First-principles data

barium yttrium selenide (BaY$_{2}$Se$_{3}$) (P-3m1, No. 164) by r²SCAN+rVV10 (remark: metallic, and in good metals electrons carry most of the heat) → bulk over shear modulus 1.89, longitudinal sound speed 4.52 km/s, transverse sound speed 2.52 km/s, mean sound speed 2.80 km/s, Debye temperature 278 K, minimum lattice thermal conductivity 0.59 W/(m K)
Al-Ta-W compound AlTa$_{4}$W$_{5}$ (P4/mmm, No. 123) by PET-OMAD-S (machine-learned potential) → elastic constant C44 68.45 GPa, Poisson's ratio (Hill average) 0.358, longitudinal speed of sound in a polycrystal 4.366 km/s, transverse speed of sound in a polycrystal 2.052 km/s, elastic Debye temperature 271.4 K
calcium zinc oxide (CaZn$_{7}$O$_{8}$) (P3m1, No. 156), +2.25% (10-10) biaxial strain, out-of-plane dimension fixed by DFT-r2SCAN → lowest optical phonon at the zone centre (negative if imaginary) 88.92 cm⁻¹, mean electronic relative permittivity 4.219, long-wavelength refractive index (mean over directions) 2.054
La-Ir-In-Sn compound La$_{3}$IrIn$_{3}$Sn$_{2}$ (P-62m, No. 189) by DFT-r2SCAN → interband ε2 (3 eV) 20, interband ε2 (5 eV) 7.2
Pt5PdCu6 (P2/m) by DFT (LDA) → density of states within about 0.4 eV of the Fermi level 1.048 states/eV per atom
RhKCs$_{2}$OF$_{5}$ (I4mm, No. 107) by DFT-r2SCAN → energy above hull 51 meV/atom, cohesive energy 3.89 eV/atom, density 4.62 g/cm³
indium vanadium oxide (In$_{2}$V$_{2}$O$_{7}$) (Cm, No. 8) by r²SCAN+U → electron density of states mass 1.4 m_e, effective density of conduction states at 300 K 4.1e+19 per cm³, distance to the next conduction band of its spin 0.14 eV, distance to the conduction bottom of the other spin 0.90 eV, hole mass 2.1 m_e, hole density of states mass 1.5 m_e
sodium mercury fluoride (Na$_{2}$HgF$_{4}$) (C2/m, No. 12), (001) surface plane, t$_{film}$ = 5.1 Å by DFT-r2SCAN → surface electron affinity 3.71 eV
RbBeCmF$_{6}$ (P2$_{1}$/m, No. 11) by DFT-r2SCAN → energy above hull 0.0 meV/atom, cohesive energy 5.29 eV/atom, density 5.74 g/cm³, net moment 0.00 μB per formula unit, formation energy with spin-orbit coupling -3.770 eV/atom
lead cobalt plutonium oxide (Pb$_{2}$CoPuO$_{8}$) (P2/m, No. 10) by DFT-r2SCAN → volume 12.9 Å³/atom
thallium silver indium chloride (TlAgIn$_{2}$Cl$_{8}$) (R-3, No. 148) by r²SCAN+rVV10 → energy of formation -1.24 eV/atom
SrMgF4 (Cmc21) by GW (G0W0@r²SCAN) → calculated band gap 11.68 eV
LiCoP3O9 (P212121) by r²SCAN+U → electrons per atom (filled shells, Co 3d) 7.2, band centre from the valence band top (filled shells, Co 3d) -2.22 eV, electrons per atom (filled shells, P 3p) 1.1, band centre from the valence band top (filled shells, P 3p) -6.59 eV, electrons per atom (filled shells, O 2p) 5.0, band centre from the valence band top (filled shells, O 2p) -3.98 eV
palladium phosphide (PdP$_{2}$) (C2/c, No. 15) by r²SCAN with spin–orbit coupling (remark: The undoped crystal's own electrons and holes change the coefficient by 10 μV/K or more up to 10¹⁸ per cm³ at 600 K and up to 10¹⁹ at 900 K, and the second set's often at heavier doping and lower temperature too. Those values, of which some even have their sign reversed, hang on the gap, and on giving electrons and holes the same relaxation time. r2SCAN usually makes a gap too narrow. HSE06 gives these bands a gap of 0.99 eV) → undoped conductivity over relaxation time (third, 300 K) 4.5e-05 ×10¹⁸ per Ω m s, undoped conductivity over relaxation time (third, 600 K) 0.031 ×10¹⁸ per Ω m s, undoped conductivity over relaxation time (third, 900 K) 0.42 ×10¹⁸ per Ω m s
nickel indium arsenide (Ni$_{3}$InAs) (Pmmn, No. 59) by DFT-r2SCAN → unscreened plasma energy of free electrons 4.31 eV, least unscreened plasma energy over polarisations 2.94 eV, lowest plasmon 16.00 eV, plasmonic quality −ε1/ε2 at 633 nm 0.13, sunlight absorbed by an opaque piece 42 %, daylight through a 10 nm film 32 %
MgCrBO4 (Pnma) by r²SCAN+U → shear modulus 111 GPa, Young's modulus 274 GPa, Poisson ratio 0.24, density 3.94 g/cm³, hydrostatic bulk modulus 172 GPa, universal anisotropy index 0.26
Ca5Cu2Cd (I4/mcm) by DFT-r2SCAN → interband ε2 (0.5 eV) 70, interband ε2 (0.75 eV) 44, interband ε2 (1 eV) 39, interband ε2 (1.25 eV) 21, interband ε2 (1.5 eV) 14, interband ε2 (2 eV) 7.5
chromium fluoride (Cr$_{2}$F$_{5}$) (C2/c, No. 15) by r²SCAN+U shifted to the HSE06 gap → calculated onset above band gap 0.01 eV, onset of direct absorption at 10 per μm 4.29 eV, direct absorption at 589 nm 0.00 per μm, efficiency of an ideal solar cell 0.5 μm thick by direct absorption 5.8 %
Ti6Pt5Cu (C2/m) by DFT-r2SCAN → states at Fermi level with spin-orbit coupling 0.66 per eV per atom, cohesive energy with spin-orbit coupling 5.63 eV/atom
magnesium mercury zinc sulfide (Mg$_{3}$HgZn$_{4}$S$_{8}$) (P3m1, No. 156) by PET-MAD-S 1.6 (machine-learned potential) → lowest optical phonon at the zone centre (negative if imaginary) 22.42 cm⁻¹, mean lattice thermal conductivity at 300 K 4.781 W/(m K), lattice thermal conductivity across the c axis at 300 K 6.454 W/(m K), lattice thermal conductivity along the c axis at 300 K 1.437 W/(m K), mean lattice thermal conductivity at 300 K with a single isotope of each element 4.995 W/(m K)
alpha-VLi$_{7}$N$_{4}$ by DFT-r2SCAN → electron mass (in the ab plane) 1.6 m_e, electron mass (along c) 3.0 m_e
calcium boride (CaB$_{12}$) (Fm-3m, No. 225) by DFT-r2SCAN → volume 8.1 Å³/atom
Ti$_{3}$GeO (Cmcm, No. 63) by DFT-r2SCAN → plasma energy 2.9 eV, root mean square Fermi speed 0.30 ×10⁶ m/s, states of both spins at Fermi level 0.48 per eV per atom, electron phonon coupling lambda 0.45, transport electron phonon coupling 0.43, phonon energy below which half of the transport coupling lies 28 meV
manganese gallium tungsten oxide (MnGa$_{2}$WO$_{8}$) (Cmmm, No. 65), T/K = 300 by r²SCAN+U → lattice thermal conductivity within one 100 nm grain (a) 6.5 W/(m K), lattice thermal conductivity within one 100 nm grain (b) 3.8 W/(m K), lattice thermal conductivity within one 100 nm grain (c) 7.2 W/(m K)